Calculated properties

Q: What does DFT (r2SCAN) give for As$_4$BeCdSn$_2$ [I$\bar{4}$]?
A: The minimum optical phonon frequency ω$_{min}$ at the Γ point (imaginary modes negative) is 63.29 cm-1, the mean linear expansion coefficient α at 300 K is 5.894 10⁻⁶/K, the Grüneisen coefficient at a temperature of 300 K is 0.718, the isobaric heat capacity at 300 K is 184.08 J/(mol K) and the entropy at 298.15 K is 272.08 J/(mol K).

Q: What does DFT (r2SCAN) give for CrB-type BTi?
A: The minimum optical phonon frequency ω$_{min}$ at the Γ point (imaginary modes negative) is 314.6 cm-1, the mean linear expansion coefficient α at 300 K is 5.745 10⁻⁶/K, the Grüneisen coefficient at a temperature of 300 K is 1.313, the isobaric heat capacity at 300 K is 36.16 J/(mol K) and the entropy at 298.15 K is 27.60 J/(mol K).
As measured, BTi (Pnma) has a linear thermal expansion coefficient of 8.6 10⁻⁶/K and a standard entropy of 24.24 J/(mol K) (298 K).

Q: What does PET-OMAD-S (machine-learned potential) give for Cu3Au-type Ir$_3$Zr?
A: The minimum optical phonon frequency ω$_{min}$ at the Γ point (imaginary modes negative) is 137.8 cm-1, the mean linear expansion coefficient α at 300 K is 7.088 10⁻⁶/K, the Grüneisen coefficient at a temperature of 300 K is 2.143, the isobaric heat capacity at 300 K is 96.64 J/(mol K) and the entropy at 298.15 K is 139.60 J/(mol K).

Task: estimate the PET-OMAD-S (machine-learned potential) result for ScAlN2 [R-3m].
Answer: minimum optical phonon frequency ω$_{min}$ at the Γ point (imaginary modes negative) 161.9 cm-1, mean linear expansion coefficient α at 300 K 8.016 10⁻⁶/K, CTE perpendicular to c at 300 K 9.113 10⁻⁶/K, linear expansion coefficient α$_{∥c}$ at 300 K 5.823 10⁻⁶/K, Grüneisen coefficient at a temperature of 300 K 1.750 and isobaric heat capacity at 300 K 72.56 J/(mol K)